Computed values

[r2SCAN meta-GGA] cubic perovskite AgNiF3: formation energy = -1.8 eV/atom
[r2SCAN+rVV10] C16H20CoMo6N6O22 (space group P-1): energy above hull = 151 meV/atom, cohesive energy = 5.14 eV/atom, density = 2.94 g/cm³
[r2SCAN meta-GGA] Sc3AlO6 (space group Cmc21) (remark: signs depend on the cell's orientation): second-harmonic coefficient (d33) = -2.19 pm/V, second-harmonic coefficient (d31) = 1.16 pm/V, second-harmonic coefficient (d32) = 0.43 pm/V
[HISS+SOC] Hf3Ru2Ni (space group P4/mmm): calculated band gap = 0.0 eV
[r2SCAN meta-GGA] LiPbP3O9 (space group P-1): mean Bader basin volume (Li) = 3.4 Å³, mean Bader basin volume (Pb) = 20.5 Å³, mean Bader basin volume (P) = 2.9 Å³, mean Bader basin volume (O) = 16.2 Å³
[r2SCAN meta-GGA] Mn2VAl (space group Fm-3m): electrons per atom (filled shells, Mn 3d) = 5.7, band centre from the Fermi level (filled shells, Mn 3d) = -2.73 eV, electrons per atom (filled shells, V 3d) = 3.9, band centre from the Fermi level (filled shells, V 3d) = -2.00 eV, electrons per atom (filled shells, Al 3p) = 2.8, band centre from the Fermi level (filled shells, Al 3p) = -3.18 eV
[OFR2] MnSn4Se5 (space group I4): net magnetic moment = 0.5 μB/atom
[r2SCAN meta-GGA] La2ScMg6 (space group P6/mmm): net magnetic moment = 0.0 μB/atom
[r2SCAN+U] Ba3TiMo2O9 (space group C2): elastic constant (C46) = -0.7 GPa
[r2SCAN+SOC] W2Cr3Mn (space group R-3m): magnetic anisotropy constant = 4.64 MJ/m³, magnetic anisotropy energy = 2.3 meV per magnetic atom
[r2SCAN+rVV10] trigonal Pr2O3(0001)/hexagonal MoTe2(0001) interface: work of separation = 0.397 J/m², shortest distance across = 3.22 Å, interface dipole = -0.126 eV
[r2SCAN+rVV10] MnPd2O6 (space group P-31m), temperature: 300 K: lattice thermal conductivity (a) = 160 W/(m K), lattice thermal conductivity (b) = 160 W/(m K), lattice thermal conductivity (c) = 6.6 W/(m K)